Q: What does PET-MAD-S 1.6 (machine-learned potential) give for Pt4Ge4Te3S in R3?
A: The G_Hill is 66.73 GPa, the Young's modulus E in the Hill approximation is 169.0 GPa, the ω_max(Γ) of the simulation cell is 279.1 cm^-1, the ΔE_mix vs. P213 PtGeTe and P213 PtGeS is 36.94 meV atom⁻¹, the Poisson's ratio νH in the Hill approximation is 0.266 and the vL (polycrystal) is 4.514 km/s.

Task: estimate the r²SCAN result for MgZr2Ir2 in No. 71.
Answer: Zr 4d projected DOS at the Fermi level (states/eV per Zr atom) 1.05 and Ir 5d projected DOS at the Fermi level (states/eV per Ir atom) 0.33

Task: estimate the r²SCAN+rVV10 result for Rb3KAu6S5 in P31m.
Answer: average Bader volume per Rb atom 26.7 Å^3, average Bader volume per K atom 23.7 Å^3, average Bader volume per Au atom 29.9 Å^3 and average Bader volume per S atom 28.1 Å^3

Task: estimate the HSE result for Zr4FeCu3 in P4/mmm.
Answer: formation energy per atom -0.07 eV per atom

Task: estimate the r²SCAN result for beta1-NdMg3.
Answer: stiffness coefficient c11 64.3 GPa, stiffness coefficient c12 28.9 GPa and stiffness coefficient c44 42.9 GPa

Task: estimate the HSE12 result for MgPtSi in No. 216.
Answer: bulk modulus 123 GPa

Task: estimate the HSE06 with spin–orbit coupling result for n-type carriers in C10H16Li4N2O10 in No. 2 (remark: The electrons are so heavy that they may hop rather than move in bands, which the calculation assumes).
Answer: maximum power factor divided by relaxation time at 300 K 7.1 ×10¹⁰ W/(m K² s), maximum power factor divided by relaxation time at 600 K 5.8 ×10¹⁰ W/(m K² s) and maximum power factor divided by relaxation time at 900 K 5.1 ×10¹⁰ W/(m K² s)

Q: What does r²SCAN with HSE06 band edges give for In on Cd's site in CdGa4P4S in R3m (remark: further charges may be stable)?
A: The (+/−) defect level above the top of the valence band is 1.98 eV and the (+/−) defect level below the bottom of the conduction band is 0.38 eV.

Q: What does r²SCAN+rVV10 with HSE06 band edges give for fcc Pt(111)/hexagonal MoTe2(0001) (remark: this method failed a lab check: a barrier's change between two metals on one substrate)?
A: The n-type barrier height is 0.536 eV and the p-type barrier height is 0.672 eV.
Experimentally, Pt on MoTe2 has a Schottky barrier for holes of 40 meV, or 0.04 eV (exfoliated channel, flat-band condition, thermionic emission).

Q: What does r²SCAN+rVV10 give for Ga2Se3 in P21/c?
A: The calculated direct band gap is 2.02 eV.
As measured, Ga2Se3 (α, sphalerite, F-43m) has a smallest direct gap of 2.1 eV.

Task: estimate the r²SCAN+rVV10 result for KAgLaCl5 in No. 15.
Answer: nearest-neighbour bond length d(Ag–Cl) 2.56 Å, nearest-neighbour bond length d(La–Cl) 2.76 Å and nearest-neighbour bond length d(K–Cl) 3.04 Å

Task: estimate the r²SCAN result for CsCe2(PO4)3 in No. 167.
Answer: V/N 17.1 Å3/atom

Task: estimate the r²SCAN with HSE06 band edges result for a vacant In site (Va_In) in silver indium sulfide (AgInS2) in No. 166 (in the growth environment that most promotes this defect) (remark: further charges may be stable).
Answer: defect formation enthalpy with the Fermi energy at midgap 1.71 eV

Task: estimate the r²SCAN result for NaLiCdF4 in No. 74.
Answer: formation energy per atom -2.75 eV per atom

Task: estimate the r²SCAN result for Rh5Al2Si in No. 55.
Answer: V/N 13.3 Å3/atom

Task: estimate the r²SCAN result for B-type scandium oxide in No. 12.
Answer: average Bader volume per Sc atom 8.4 Å^3 and average Bader volume per O atom 12.8 Å^3

Task: estimate the r²SCAN+DMFT at 600 K result for orthorhombic nickel arsenate.
Answer: smaller of the magnetic-ion shares of the valence and conduction band edge states in DMFT, taken as 0 when no gap exists or a wide band sets it 0.00 %

Q: What does r²SCAN give for Ti2TaNi2Al5 in P4/mbm?
A: The unsigned quadrupole coupling constant (QCC) of Ta is 403 MHz, the highest pure quadrupole resonance frequency of tantalum is 86.3 MHz, the main component Vzz of the EFG tensor at Ni is -3.10 ×10²¹ V/m², the asymmetry parameter η of the Ni EFG tensor is 0.39, the unsigned quadrupole coupling constant (QCC) of Ni is 12.1 MHz and the highest pure quadrupole resonance frequency of nickel is 6.22 MHz.

Q: What does r²SCAN with spin–orbit coupling give for hexagonal sodium phosphide (remark: The undoped crystal's own electrons and holes change the coefficient by 10 μV/K or more up to 10¹⁸ per cm³ at 900 K, and the second set's often at heavier doping and lower temperature too. Those values hang on the gap, and on giving electrons and holes the same relaxation time. r2SCAN usually makes a gap too narrow. HSE06 gives these bands a gap of 1.08 eV)?
A: The intrinsic a-axis conductivity normalised by the relaxation time τ at 600 K is 0.00071 ×10¹⁸ per Ω m s, the intrinsic a-axis conductivity normalised by the relaxation time τ at 900 K is 0.030 ×10¹⁸ per Ω m s, the c-axis electrical conductivity per relaxation time σ/τ of the undoped material at 600 K is 0.00075 ×10¹⁸ per Ω m s and the c-axis electrical conductivity per relaxation time σ/τ of the undoped material at 900 K is 0.032 ×10¹⁸ per Ω m s.

Task: estimate the r²SCAN result for Sr5CaAg4Zn2 in No. 12 (at 8 GPa).
Answer: lowest zone-centre optic mode frequency (negative when imaginary) 29.45 cm^-1

Task: estimate the r²SCAN+U+rVV10 result for C2H6CoO6 in P21/c.
Answer: hull distance 82 meV atom⁻¹ and crystallographic density Dx 2.23 g/cm^3

Task: estimate the diffusion Monte Carlo on cohesion (with LDA's fixed nodes) result for Al4SiC4 in No. 186.
Answer: atomisation energy per atom calculated with diffusion QMC 5.64 eV per atom

Task: estimate the r²SCAN result for TiPdZn6 in No. 123.
Answer: V/N 14.2 Å3/atom

Q: What does r²SCAN give for V2Ni3Ga in No. 65?
A: The unsigned quadrupole coupling constant (QCC) of Ga is 16.1 MHz and the highest pure quadrupole resonance frequency of gallium is 8.15 MHz.

Q: What does GGA-PBEsol give for zinc blende mercury telluride (-4.5% equibiaxial strain in (001), other strain components zero)?
A: The lowest zone-centre optic mode frequency (negative when imaginary) is 132.2 cm^-1.

Q: What does r²SCAN give for FePd3 in No. 59?
A: The stiffness coefficient c11 is 298 GPa, the stiffness coefficient c12 is 126 GPa, the stiffness coefficient c13 is 138 GPa, the stiffness coefficient c22 is 267 GPa, the stiffness coefficient c23 is 151 GPa and the stiffness coefficient c33 is 267 GPa.

Q: What does r²SCAN give for BaEu2Cu6Al3 in No. 12 (under biaxial strain of +2.4% in the (010) plane)?
A: The calculated VBM–CBM gap is 0.00 eV.

Task: estimate the r²SCAN result for LaNiRhGa2 in No. 129.
Answer: V/N 17.9 Å3/atom

Q: What does r²SCAN give for Mg2FeRh4Sn in No. 123?
A: The magnetic moment per atom is 0.58 μ_B/atom.

Task: estimate the HISS result for the (010) surface of Ag2SiSeTe2 in Cmc21 (11.1 Å film).
Answer: surface ionization potential 5.83 eV

Task: estimate the r²SCAN+rVV10 result for PdIn2Se4 in No. 164.
Answer: V/N 26.3 Å3/atom

Q: What does GGA-PBEsol give for cobalt digermanide (CoGe2) in No. 64?
A: The formation energy per atom is -0.24 eV per atom.